O2Si in Pna21 by rigid-ion Morse (force field) (remark: doubtful) => unit cell volume 181.6 Å³, number of formula units Z 4
HfSSe in P-3m1 by PET-OMat-S+D3(BJ) (machine-learned potential) => unit cell volume (6 atoms) 137.3 Å³
Fe2MnSi in Fm-3m by DFT (PBEsol) => cell volume 168.3 Å³, number of atoms in the cell 16
Hg4O2BrF in C2 by r2SCAN+D4 => unit cell volume 737.6 Å³, number of atoms in the cell 32, volume per atom 23.05 Å³
KMo3Se3 in P63/m by DFT (r2SCAN) => unit-cell volume 328.0 Å³, number of formula units Z 2
O9Ta2V4 in R-3 by r2SCAN+U => cell volume V (hexagonal axes) 985.5 Å³, number of formula units Z 6
Mo3NaO8 in Amm2 by DFT (r2SCAN) => unit cell volume 298.1 Å³, number of formula units Z 2
NaBaFe2O6 in P4/mmm by DFT (r2SCAN) => cell volume (10 atoms) 112.3 Å³
BeS3SeZn3 in R3m by PET-MAD-S 1.6 (machine-learned potential) => unit cell volume (hexagonal axes) 454.1 Å³, number of formula units Z 3
Al2LuO6Y in I-42m by MACE-MPA-0 (machine-learned potential) => unit cell volume 202.3 Å³, number of formula units Z 2
GeSc2Se2Te2 in I-4m2 by PET-OMAD-S (machine-learned potential) => volume of the conventional unit cell 352.3 Å³, number of formula units Z 2, volume per atom 25.17 Å³
O4ScTa in F-43m by hybrid DFT (HSE06) => cell volume V (24 atoms) 678.5 Å³
MoRuAu in I4mm by DFT (PBEsol) => cell volume V 92.21 Å³, number of formula units Z 2
BGa3P4 in P-4m2 by optB88-vdW => unit cell volume (8 atoms) 148.0 Å³, volume per atom 18.51 Å³
AgAlI6Rb2 in Fm-3m by SevenNet-l3i5 (machine-learned potential) => unit cell volume (Z = 4) 1598 Å³
L21 GaMnNi2 by DFT-LDA => unit-cell volume 179.4 Å³, number of atoms in the cell 16